Calculations on La2CuScS5 (Pnma, orthorhombic) with r²SCAN yield a field gradient Vzz (Cu) of -2.16 ×10²¹ V/m², a field gradient's asymmetry (Cu) of 0.95, a quadrupole coupling size (Cu) of 11.5 MHz, a highest NQR line (Cu) of 6.57 MHz, a field gradient Vzz (Sc) of 1.21 ×10²¹ V/m² and a field gradient's asymmetry (Sc) of 0.53.
Calculations on LaPd2Sn (R-3m, rhombohedral) with PET-OMat-S (machine-learned potential) yield a volume of 23 Å³ per atom.
Calculations on Sr2NiIrO6 (Fm-3m, cubic) with r2SCAN+U shifted to the HSE06 gap yield a refractive index at long wavelengths of 2.50, an electronic permittivity of 6.27, a refractive index at 589 nm of 3.11, an onset of direct absorption at 1 per μm of 2.12 eV, a computed onset above band gap of 0.31 eV and an onset of direct absorption at 10 per μm of 2.18 eV.
With r²SCAN, we obtain for Ba2Ca2Au3 (C2/m, monoclinic) a states at the Fermi level per eV per atom of its element (Ba 5d) of 0.75, a states at the Fermi level per eV per atom of its element (Ca 3d) of 0.44 and a states at the Fermi level per eV per atom of its element (Au 5d) of 0.028.
With r2SCAN with HSE06 band edges, we obtain for holmium replacing copper in copper(III) oxide (No. 43) (equilibrated with the crystal's decomposition phases) a formation energy with Fermi level at valence band top (charge +2) of 0.76 eV, a formation energy with Fermi level at valence band top (charge +1) of 0.64 eV and a formation energy with Fermi level at valence band top (charge 0) of 1.60 eV.
With r²SCAN, we obtain for Y3Ag2Au (P4/mmm, tetragonal) a nearest neighbours (Y–Au) of 3.10 Å and a nearest neighbours (Y–Ag) of 3.13 Å.
Calculations on Ba2Ti11O24 (P1) with r²SCAN yield a static dielectric constant of 48.
Calculations on Sr2Pt3ZnSn4 (P-4m2, tetragonal) with r²SCAN yield a permittivity at 633 nm (ε1) of -5.5 and a permittivity at 633 nm (ε2) of 16.
Calculations on the N(O) defect in cubic antiperovskite K3OI (at the allowed chemical potentials that minimize its formation energy) with r2SCAN+rVV10 with HSE06 band edges yield a formation energy with Fermi level at valence band top (charge +1) of 1.78 eV, a formation energy with Fermi level at valence band top (charge 0) of 2.54 eV and a formation energy with Fermi level at valence band top (charge -1) of 5.17 eV.
With r2SCAN+rVV10, we obtain for amorphous As28Te65Se7 (remark: a learned potential made the glass) a harmonic heat capacity (500 K) of 0.225 J/(g K) and a harmonic heat capacity (600 K) of 0.226 J/(g K).
With r2SCAN shifted to the HSE06 gap, we obtain for K3CaMg2F9 (P-3m1, trigonal) an onset of direct absorption at 1 per μm of 9.46 eV, a computed onset above band gap of 0.31 eV, an onset of direct absorption at 10 per μm of 10.04 eV, a direct absorption at 589 nm of 0.00 per μm and an efficiency of an ideal solar cell 0.5 μm thick by direct absorption of 0.0 %.
Calculations on PdPt4Te8 (R-3m, rhombohedral) with r2SCAN+rVV10 yield a plasma frequency of 3.29 eV, a rms Fermi velocity of 5.41 ×10⁵ m/s, a resistivity times mean free path of 26.6 ×10⁻¹⁶ Ω m², a lowest plasma frequency of 3.23 eV, a highest plasma frequency of 3.41 eV and a resistivity times mean free path along best axis of 22.7 ×10⁻¹⁶ Ω m².
Calculations on Cu3VO4 (I-42m) with r2SCAN+SOC (remark: The undoped crystal's own electrons and holes change the coefficient by 10 μV/K or more up to 10²⁰ per cm³ at 600 K and up to 10²⁰ at 900 K, and the second set's often at heavier doping and lower temperature too. Those values, of which some even have their sign reversed, hang on the gap, and on giving electrons and holes the same relaxation time. r2SCAN usually makes a gap too narrow. HSE06 gives these bands a gap of 1.79 eV) yield a undoped Seebeck coefficient (300 K) of -417 μV/K, a undoped Seebeck coefficient (600 K) of -264 μV/K and a undoped Seebeck coefficient (900 K) of -210 μV/K.
With r²SCAN, we obtain for Ni2Sn (P63/mmc, hexagonal) a nearest neighbours (Ni–Sn) of 2.45 Å and a nearest neighbours (Ni–Ni) of 2.61 Å.
Calculations on Ca3Ni2Si7 (Cmmm) with r²SCAN yield a field gradient Vzz (Ni) of -1.79 ×10²¹ V/m², a field gradient's asymmetry (Ni) of 0.39, a quadrupole coupling size (Ni) of 6.99 MHz and a highest NQR line (Ni) of 3.58 MHz.
Calculations on the Pr(Sr) defect in orthorhombic strontium zirconium trioxide (Pnma, orthorhombic) (at the allowed chemical potentials that minimize its formation energy) with r2SCAN with HSE06 band edges (remark: further charges may be stable) yield a formation energy with Fermi level at valence band top (charge +1) of -4.70 eV and a formation energy with Fermi level at valence band top (charge 0) of 0.60 eV.